When InNbO4 [P2/c] is calculated with HSE06, the volume of the unit cell is 144.1 Å³ and the number of formula units Z is 2. When tetragonal PdAg12Au3 [P4/mmm, No. 123] is calculated with r2SCAN, the volume of the unit cell is 274.1 Å³ and the number of formula units Z is 1. We ran r2SCAN on trigonal thallium pyrovanadate [P-3m1, No. 164] and found that its volume of the unit cell (13 atoms) is 237.5 Å³ and its volume per atom is 18.27 Å³. We ran r2SCAN+U on monoclinic AcCoF6 [C2/m, No. 12] and found that its volume of the unit cell is 206.7 Å³ and its number of formula units Z is 2. We ran BEEF-vdW on orthorhombic Mo4SiGe [Pmc21, No. 26] and found that its volume of the unit cell is 182.4 Å³ and its number of formula units Z is 2. When orthorhombic Mg3PAs [Pmm2, No. 25] is calculated with PBE+D3, the volume of the unit cell is 114.6 Å³, the number of formula units Z is 1 and the volume per atom is 22.92 Å³. We ran r2SCAN on hexagonal Fe2CoSb3 [P63/mmc, No. 194] and found that its volume of the unit cell (12 atoms) is 215.5 Å³. When GaSb3O6 [Cmc21] is calculated with r2SCANh, the volume of the unit cell (40 atoms) is 640.4 Å³. When rhombohedral LiFe6Ge4 [R-3m, No. 166] is calculated with MACE-MPA-0 (machine-learned potential), the volume of the unit cell (hexagonal axes, Z = 3) is 428.5 Å³. When monoclinic Cu2HgSiSeS3 [Cm, No. 8] is calculated with HSE06, the volume of the unit cell is 324.8 Å³ and the number of atoms in the cell is 16. When alpha-mercury(I) molybdate is calculated with r2SCAN+D4, the volume of the unit cell (28 atoms) is 453.0 Å³. When Zn3IrAu2 [P4/mmm] is calculated with rMS-RPBEl, the volume of the unit cell is 88.84 Å³ and the number of atoms in the cell is 6. We ran MEAM (force field) on fcc Ca [Fm-3m] and found that its volume of the unit cell (4 atoms) is 173.8 Å³ and its volume per atom is 43.45 Å³. When brannerite-type thorium titanate is calculated with SevenNet-l3i5 (machine-learned potential), the volume of the unit cell (18 atoms) is 237.1 Å³. We ran PBEsol on orthorhombic Mg2AgCl5 [Cmcm, No. 63] and found that its volume of the unit cell is 719.0 Å³, its number of formula units Z is 4 and its volume per atom is 22.47 Å³. When monoclinic ZnHfO2F2 [Cm, No. 8] is calculated with PBEsol, the volume of the unit cell (12 atoms) is 131.6 Å³ and the volume per atom is 10.96 Å³. When rhombohedral FePtSi4 [R-3m, No. 166] is calculated with r2SCAN, the volume of the unit cell (hexagonal axes) is 254.6 Å³ and the number of formula units Z is 3. When trigonal FeNiTe2 [P-3m1, No. 164] is calculated with SevenNet-0 (machine-learned potential), the volume of the unit cell (Z = 1) is 72.73 Å³. When triclinic Ag16Ge7RuO24 [P1, No. 1] is calculated with HSE06, the volume of the unit cell is 709.0 Å³, the number of formula units Z is 1 and the volume per atom is 14.77 Å³. When tetragonal BiIn2S4 [P4/nnc, No. 126] is calculated with r2SCAN, the volume of the unit cell is 791.3 Å³, the number of atoms in the cell is 28 and the volume per atom is 28.26 Å³. When Cs2K2HgBi2 [R-3m] is calculated with r2SCAN+rVV10, the volume of the unit cell (hexagonal axes, Z = 3) is 1072 Å³. We ran LDA on hexagonal Hf6InPb [P-6m2, No. 187] and found that its volume of the unit cell (8 atoms) is 164.7 Å³ and its volume per atom is 20.58 Å³. When monoclinic SnHgZnTe3 [Cm, No. 8] is calculated with MACE-MPA-0+D3(BJ) (machine-learned potential), the volume of the unit cell (12 atoms) is 411.1 Å³. We ran r2SCAN on orthorhombic TiRe4Si5 [Cmmm, No. 65] and found that its volume of the unit cell is 266.0 Å³ and its number of formula units Z is 2.